At the PET-OMat-S (machine-learned potential) level, α′-Ag₃In [#221] shows a conventional cell volume (Z = 1) of 76.01 Å³. According to DFT (r2SCAN), V4O9 [Pnma] has a volume of the conventional unit cell of 600.6 Å³, a number of atoms in the cell of 52 and a volume per atom of 11.55 Å³. At the r2SCAN+D3(BJ) level, TaWS₂Se₂ [#160] shows a conventional cell volume (hexagonal axes, Z = 3) of 356.2 Å³ and a volume per atom of 19.79 Å³. According to WC, KNO₂ [#8] has a volume of the unit cell of 149.3 Å³ and a number of atoms in the cell of 8. At the MACE-MPA-0 (machine-learned potential) level, W₄Ti₃ [#160] shows a conventional cell volume (hexagonal axes) of 339.0 Å³, a number of atoms in the cell of 21 and a volume per atom of 16.14 Å³. At the r2SCAN+rVV10 level, TlH₃S₂ [#26] shows a unit cell volume (Z = 2) of 233.9 Å³ and a volume per atom of 19.49 Å³. According to DFT (r2SCAN), CoGaGe [F-43m] has a volume of the unit cell of 174.3 Å³, a number of formula units Z of 4 and a volume per atom of 14.52 Å³. At the DFT-PBEsol level, KRbH₂F₄ [#97] shows a volume of the conventional unit cell of 230.2 Å³, a number of formula units Z of 2 and a volume per atom of 14.39 Å³. According to DFT (r2SCAN), Cu2CdSnSSe3 [Cm] has a volume of the unit cell (16 atoms) of 378.7 Å³. According to SCAN+rVV10, Au₂B₂S₂TeSe [#5] has a unit cell volume of 295.8 Å³ and a number of atoms in the cell of 16. According to MS2, CrAs₂ [#187] has a unit cell volume (Z = 1) of 49.80 Å³. At the DFT-PBEsol level, Mg₄Cd₄S₄TeSe₃ [#44] shows a unit cell volume of 832.4 Å³ and a number of formula units Z of 2. At the hybrid DFT (HSE06) level, MgV₂O₃ [#12] shows a unit cell volume (Z = 2) of 116.5 Å³. At the r2SCAN+rVV10 level, K₃USb₃Se₈ [#166] shows a volume of the unit cell (hexagonal axes) of 1383 Å³ and a number of formula units Z of 3. At the MACE-MPA-0 (machine-learned potential) level, Ba2ZnBi2 [Ibam] shows a cell volume of 771.8 Å³, a number of atoms in the cell of 20 and a volume per atom of 38.59 Å³. According to vdW-DF-cx, Tl₃(BH₄)Cl₂ [#156] has a volume of the conventional unit cell of 179.6 Å³, a number of atoms in the cell of 10 and a volume per atom of 17.96 Å³.